When brookite (titanium(IV) oxide) (-0.75% [100] uniaxial strain) is calculated with r²SCAN, the largest O–ligand distance in the first coordination shell is 2.057 Å and the mean transverse strain ε<sub>trans</sub> is 0.258 %.